At the mBJ level, KCrAs2S7 (C2) (remark: other calculations of this phase find no net moment) shows a magnetic moment of 3.00 μB/formula unit.
According to DFT (r2SCAN), LiPCl₆ (R-3, No. 148) has a magnetic moment of 0.00 μB/formula unit.
According to r2SCAN+U, Cs₅CoCl₄F₄ (P4/mmm, No. 123) has a magnetic moment of 0.00 μB/formula unit.
At the rMS-RPBEl level, Fe₂P (Pnma, No. 62) shows a magnetic moment of 1.44 μB/formula unit.
According to r2SCAN+rVV10, Sr2Bi2S5 (P-3m1) has a magnetic moment of 0.00 μB/formula unit.
According to r2SCANh, Ga₂AlN₃ (Cmc2₁, No. 36) has a magnetic moment of 0.00 μB/formula unit.
At the SCAN level, Mg3Pr (Fm-3m) (remark: not the ground state) shows a magnetic moment of 2.55 μB/formula unit.
According to optB88-vdW, B2 HfRu (Pm-3m) has a magnetic moment of 0.00 μB/formula unit.
At the DFT (PBEsol) level, ZrTi₂Ru (P4/nmm, No. 129) shows a magnetic moment of 0.00 μB/formula unit.
According to DFT (r2SCAN), NiP₂ (Pnnm, No. 58) has a magnetic moment of 0.00 μB/formula unit.
According to DFT (r2SCAN), Ba₂NiH₆ (Cmce, No. 64) has a magnetic moment of 0.00 μB/formula unit.
According to DFT (PBEsol), Na₃Mg₃Zr₇NbN₁₄ (R3, No. 146) has a magnetic moment of 0.00 μB/formula unit.
At the DFT (r2SCAN) level, Rb₂BaHfO₄ (P2/c, No. 13) shows a magnetic moment of 0.00 μB/formula unit.
According to DFT (r2SCAN), BaSb₂Se₄ (P2₁/c, No. 14) has a magnetic moment of 0.00 μB/formula unit.
At the DFT (r2SCAN) level, CoRh8 (I4/mmm) shows a magnetic moment of 0.00 μB/formula unit.
According to DFT (r2SCAN), ScTi₇N₈ (Fm-3m, No. 225) has a magnetic moment of 0.00 μB/formula unit.